Simulation summary

formula  symmetry  case  functional  remark  incompressibility [GPa]  expt.
Au5Ba2Pt5  Pmmm  -  r2SCAN  -  130  -
Au4RhTi  Cm  -  r2SCAN  -  146  -
τ-boride B6Co21U2  -  -  r2SCAN  -  235  -
otavite (CdCO3)  R-3c  on the r2SCAN structure  RPA  Reuss's bound; only a stand-in for this quantity  104  bulk modulus 97 GPa
Se3Zr2  P-31c  -  r2SCAN  -  68  -
B12OS  R3m  -  r²SCAN+rVV10  -  216  -
Zn2Ge  Fm-3m  -  r2SCAN  -  74  -
GePRh2Sr  I4mm  -  r2SCAN  -  77  -
Ba2MgS3  Pnma  -  r²SCAN+rVV10  -  48  -
CoCs2H6Na  P-3m1  -  r2SCAN  -  13  -
CoSc2Si2  C2/m  -  r2SCAN  -  121  -
CrMo4Ta5  P4/mmm  -  r2SCAN  -  223  -